Computed values

Within r2SCAN, CuO7P2Pd (#15) is found to have an elastic constant C11 of 170 GPa, an elastic constant C12 of 41.1 GPa, an elastic constant C13 of 45.1 GPa, an elastic constant C22 of 69.2 GPa, an elastic constant C23 of 60.8 GPa and an elastic constant C33 of 87.2 GPa.
β-N2SZr2 (temperature: 300 K) was studied in r2SCAN, where its median phonon mean free path for heat conduction equals 37 nm, its median vg (heat carriers) equals 3.5 km/s and its median lifetime of the phonons responsible for heat conduction equals 9.5 ps.
Within HSE12s, the iron cobalt silicide FeCo3Si2 (#12) (10 GPa) is found to have a density of states within about 0.2 eV of the Fermi energy of 0.089 states/eV per atom, a spin polarization near the Fermi level of 99.65 % and a largest atomic spin magnetic moment of 3.423 μ_B.
Within r2SCAN+rVV10, the francium rubidium plutonium chloride Fr2RbPuCl6 (#225) is found to have a density-of-states mass of conduction electrons of 20 m₀, a conduction-band effective DOS at 300 K of 2.2e+21 cm⁻³, an energy offset of the next same-spin conduction band of 0.00 eV, a spin splitting between the conduction band edges of 1.45 eV, a valence-band density-of-states effective mass of 22 m₀ and a 300 K effective density of valence-band states NV of 2.5e+21 cm⁻³.
NaHoS2 (R-3m) was studied in r2SCAN, where its electron mass m* in the basal (ab) plane equals 0.48 m₀ and its electron effective mass me* along the c direction equals 0.72 m₀.
Within r2SCAN, InF3 (Pm-3m) is found to have an electric field gradient Vzz at In of 0.00 ×10²¹ V/m², an electric field gradient Vzz at F of 14.2 ×10²¹ V/m² and a F quadrupolar asymmetry parameter ηQ of 0.00.
ClCuLaO7Ta2 (#123) was studied in r2SCAN, where its heat of formation equals -2.78 eV per atom.
Ru2InP (Pmmn) was studied in r2SCAN, where its bulk modulus K equals 170 GPa.
BAs(111)B [F-43m] covered by CaAgP(0001) [P-62m] was studied in r2SCAN+rVV10, where its separation work equals 1.16 J m⁻² and its shortest distance across the interface equals 2.41 angstrom.
AlCa2Na5O16P4 (#9) was studied in r2SCAN, where its effective mass of electrons equals 0.52 m₀.
Within r2SCAN, Co4AgGa5 (P4/mmm) is found to have a C_abs/V of a small sphere in water (400–700 nm) of 17 μm²/μm³ and a C_abs/V of a small sphere in water (700–1350 nm) of 6.5 μm²/μm³.
Within r2SCAN+rVV10, NaI(100) [Fm-3m] covered by Ti5Te4(110) [I4/m] (remark: this method failed a lab check: work of separation) is found to have a separation work of 0.246 J m⁻².
Within r2SCAN, the yttrium gallium oxide Y3GaO (#63) is found to have a heat of formation of -1.58 eV per atom.
Within r2SCAN, intermetallic CrMnCo2 (#139) is found to have a mean imaginary part of the interband dielectric function from 800 to 2500 nm of 35.
Au2Na4PSb (#38) was studied in r2SCAN, where its electronic band gap at the r2SCAN level without SOC equals 0.53 eV.
The (110) face of thallium indium bromide Tl4InBr5 (#87) (7.3-Å-thick slab) was studied in r2SCAN, where its surface electron affinity equals 2.51 eV.